{"compound": "HgZn4S5", "space_group": "I-4", "method": "DFT-r2SCAN", "shallow-donor binding energy in the hydrogenic effective-mass approximation [meV]": 25.6, "donor Bohr radius [Å]": 27.4, "effective static dielectric constant seen by a point charge": 10.3}
{"compound": "Ba3BO3As", "space_group": "P63/mmc", "method": "DFT-r2SCAN", "shallow-donor binding energy in the hydrogenic effective-mass approximation [meV]": 130.2, "donor Bohr radius [Å]": 4.29, "effective static dielectric constant seen by a point charge": 14.1}
{"compound": "Ga3Sc2Dy3O12", "space_group": "I41/acd", "method": "DFT-r2SCAN", "shallow-donor binding energy in the hydrogenic effective-mass approximation [meV]": 86.06, "donor Bohr radius [Å]": 5.7, "effective static dielectric constant seen by a point charge": 15.2}
{"compound": "CaGe4O9", "space_group": "C2", "method": "DFT-r2SCAN", "shallow-donor binding energy in the hydrogenic effective-mass approximation [meV]": 52.7, "donor Bohr radius [Å]": 11.8, "effective static dielectric constant seen by a point charge": 11.6}